Simulation summary

formula & symmetry & functional & result \\
\hline
FeAlN₂ & P-4m2, #115 & r2SCAN & fraction of the positive contribution to thermal expansion canceled by modes with negative Grüneisen parameters at 300 K (r2SCAN) 25 % \\
GdNiAl₂ & Cmcm, #63 & r2SCAN & fraction of the positive contribution to thermal expansion canceled by modes with negative Grüneisen parameters at 300 K (r2SCAN) 0.00 %; α_V/3 at 300 K (r2SCAN, full QHA) 9.7 ×10⁻⁶ K⁻¹ \\